DFT results

According to r²SCAN, PdCuAs6 (C2/m) has a unit cell volume of 644.5 Å³, a number of atoms in the cell of 32 and a volume per atom of 20.14 Å³.

At the PET-MAD-S 1.6 (machine-learned potential) level, LiZnN (P4/nmm) shows a cell volume V of 60.94 Å³, a number of formula units Z of 2 and a volume per atom of 10.16 Å³.

At the SevenNet-0 (machine-learned potential) level, LaPt2Si (R-3m) shows a cell volume (hexagonal axes) of 249.1 Å³ and a number of formula units Z of 3.

At the r²SCAN level, Tl3Hg2ZnF9 (P-3m1) shows a volume of the unit cell (Z = 1) of 251.1 Å³.

According to r²SCAN, FeSi-type PtAl has a unit cell volume (Z = 4) of 116.1 Å³.

According to GGA-PBEsol, Ba4SbBr5 (C2/m) has a unit cell volume of 777.5 Å³ and a number of atoms in the cell of 20.

According to LDA, WC-type HfS has a cell volume V (Z = 1) of 32.55 Å³.

According to SCAN, BaMg2N2 (P-3m1) has a volume of the conventional unit cell of 78.94 Å³ and a number of formula units Z of 1.

At the GGA-PBE level, ordered Mg0.5Zn0.5Se0.25Te0.75 (Fmm2) shows a cell volume (32 atoms) of 985.1 Å³.

At the HSE level, GeAs (Pnnm) shows a unit cell volume (40 atoms) of 1201 Å³ and a volume per atom of 30.02 Å³.

According to r²SCAN, Sc3VRu4 (P4/mmm) has a unit cell volume (Z = 1) of 124.0 Å³.

According to r²SCAN, Pa15TiN16 (Im-3m) has a unit cell volume of 945.9 Å³, a number of atoms in the cell of 64 and a volume per atom of 14.78 Å³.